Calculations on TiV₃O₈ (Cc) with r2SCAN+U shifted to the HSE06 gap yield a refractive index n (λ → ∞) of 2.36, an ε_inf of 5.55, a real refractive index (589 nm) of 2.61, a Δn(λ → ∞) of 0.131, an optical anisotropy Δn (589 nm) of 0.172 and a direct absorption edge (α = 1 μm⁻¹) of 2.35 eV.

Calculations on lithium tetraamidoaluminate (P2₁/c) with r2SCAN+rVV10 yield an electric field gradient (EFG) V_zz at lithium nuclei of 0.097 ×10²¹ V/m², a Li-site field-gradient asymmetry parameter of 0.65, a Li quadrupolar coupling magnitude of 0.094 MHz, a highest zero-field quadrupole resonance frequency of the Li nuclei of 0.050 MHz, an electric field gradient (EFG) V_zz at aluminum nuclei of 0.45 ×10²¹ V/m² and an Al-site field-gradient asymmetry parameter of 0.87.